DFT results

[PBEsol] Nb3Mo3N4 (P4mm): unit-cell volume = 114.1 Å³, number of formula units Z = 1
[WC] ZrV2B6 (P6/mmm): unit-cell volume (9 atoms) = 77.28 Å³
[PBE] tin(IV) sulfide (SnS2) (P6222): unit-cell volume = 334.4 Å³, number of atoms in the cell = 9, volume per atom = 37.16 Å³
[vdW-DF-cx] Heusler TiFe2Sn (Fm-3m): unit-cell volume = 215.2 Å³, number of formula units Z = 4
[r²SCAN] Nb3Ru2Mo2 (R-3m): unit-cell volume (hexagonal axes, 21 atoms) = 334.1 Å³
[LDA] rhombohedral antimony: unit-cell volume (hexagonal axes) = 178.2 Å³, number of atoms in the cell = 6
[PET-OMat-S (machine-learned potential)] Sr3NiSb2O9 (P-3m1): unit-cell volume = 197.6 Å³, number of formula units Z = 1
[r2SCAN+rVV10] Sr2CuO2Cl (R-3m): unit-cell volume (hexagonal axes) = 376.9 Å³, number of atoms in the cell = 18
[r2SCAN+rVV10] Sr3GaN3 (P63/m): unit-cell volume = 264.9 Å³, number of atoms in the cell = 14
[PBE0] silver difluoride (AgF2) (P41212): unit-cell volume = 178.8 Å³, number of atoms in the cell = 12, volume per atom = 14.90 Å³
[r²SCAN] BaCaHf2O6 (I-42m): unit-cell volume = 274.4 Å³, number of formula units Z = 2, volume per atom = 13.72 Å³
[rigid-ion Morse (force field)] Ba2ZrGeO6 (Fm-3m): unit-cell volume (Z = 4) = 529.5 Å³